First-principles data

compound	symmetry	method	cohesion energy calculated with SO coupling [eV atom⁻¹]
LiTaO₃	No. 99	r²SCAN	6.37
ordered Rb₀.₅K₁.₅OsO₃	No. 147	r²SCAN	4.42
Rb₂HfW₃O₁₂	No. 166	r²SCAN	6.17
KTaSi₃O₉	No. 188	r²SCAN	6.43